DFT results

| compound | space group | method | result |
|---|---|---|---|
| Au2CuGe3 | P-3m1, trigonal | SevenNet-l3i5 (machine-learned potential) | conventional cell volume (12 atoms) 224.5 Å³ |
| tetragonal YNbO4 | I41/a, tetragonal | r²SCAN | unit cell volume 296.8 Å³; number of formula units Z 4 |